Computed values

Task: estimate the rVV10 result for Pb2TeBrCl (space group C2/m).
Answer: unit cell volume (Z = 4) 683.8 Å³

Task: estimate the DFT-HSE06 result for Zn2CdMg2Se5 (space group No. 44).
Answer: unit cell volume 510.7 Å³, number of formula units Z 2 and volume per atom 25.54 Å³

Q: What does DFT-PBE give for sodium hydride (NaH) (space group No. 225)?
A: The unit cell volume is 114.3 Å³ and the number of formula units Z is 4.

Q: What does r²SCAN+D3(BJ)-ATM give for Sn2Ag4Se5 (space group No. 166)?
A: The unit cell volume (hexagonal axes, 33 atoms) is 821.1 Å³ and the volume per atom is 24.88 Å³.

Task: estimate the DFT-r2SCAN result for Hf4Fe4Au2Rh2AlIn3 (space group Fmm2).
Answer: unit cell volume 1060 Å³ and number of formula units Z 4

Q: What does DFT-PBEsol give for SnMgLi2S4 (space group No. 10)?
A: The unit cell volume (8 atoms) is 141.1 Å³ and the volume per atom is 17.64 Å³.

Q: What does DFT-PBE give for Mn2CuScS4 (space group No. 123)?
A: The unit cell volume is 129.0 Å³, the number of formula units Z is 1 and the volume per atom is 16.13 Å³.

Q: What does DFT-r2SCAN give for Al2GaInP4 (space group No. 38)?
A: The unit cell volume (16 atoms) is 346.3 Å³.

Q: What does DFT-HSE06 give for Ga6BAs7 (space group No. 160)?
A: The unit cell volume (hexagonal axes) is 907.3 Å³, the number of atoms in the cell is 42 and the volume per atom is 21.60 Å³.

Q: What does r²SCAN+rVV10 give for SnSe3 (space group No. 1)?
A: The unit cell volume is 1550 Å³ and the number of atoms in the cell is 56.

Task: estimate the r²SCAN+rVV10 result for CuHPO3·2H2O (space group P21/c).
Answer: unit cell volume (Z = 4) 417.6 Å³

Q: What does DFT-r2SCAN give for GaCuNiRh (space group No. 216)?
A: The unit cell volume is 196.3 Å³ and the number of formula units Z is 4.

Q: What does HSEsol give for Fe7Mn2 (space group No. 162) (remark: not the ground state; doubtful: the cells may be in different spin or electronic states, so their differences needn't come from the stated change)?
A: The unit cell volume is 85.96 Å³, the number of atoms in the cell is 9 and the volume per atom is 9.551 Å³.

Task: estimate the SevenNet-0 (machine-learned potential) result for HfSi4C5 (space group P3m1).
Answer: unit cell volume 114.6 Å³, number of formula units Z 1 and volume per atom 11.46 Å³

Q: What does DFT-r2SCAN give for PdY3N (space group No. 63)?
A: The unit cell volume (20 atoms) is 419.4 Å³ and the volume per atom is 20.97 Å³.

Q: What does DFT-r2SCAN give for InLuSi2O7 (space group No. 5)?
A: The unit cell volume is 269.6 Å³, the number of formula units Z is 2 and the volume per atom is 12.25 Å³.

Task: estimate the DFT-PBEsol result for NbMoCo10 (space group R-3).
Answer: unit cell volume (hexagonal axes) 401.8 Å³ and number of formula units Z 3

Q: What does DFT-HSE06 give for Hf4In2Na3N8F (space group No. 156)?
A: The unit cell volume (18 atoms) is 226.4 Å³.

Task: estimate the SCAN result for HfZr3O (space group Pm-3m).
Answer: unit cell volume 92.19 Å³ and number of atoms in the cell 5

Task: estimate the DFT-r2SCAN result for Sn2InAgBa (space group No. 44).
Answer: unit cell volume (10 atoms) 287.7 Å³

Q: What does PET-OMAD-S (machine-learned potential) give for ZrHf3C4 (space group No. 47)?
A: The unit cell volume is 98.92 Å³ and the number of formula units Z is 1.

Q: What does WC give for aluminum niobate (AlNbO4) (space group No. 115)?
A: The unit cell volume (6 atoms) is 58.77 Å³.

Task: estimate the PET-OMat-S (machine-learned potential) result for C54-titanium disilicide.
Answer: unit cell volume 339.4 Å³ and number of formula units Z 8

Task: estimate the MACE-MPA-0 (machine-learned potential) result for Pt3PdZr2Si4 (space group No. 21).
Answer: unit cell volume (20 atoms) 318.0 Å³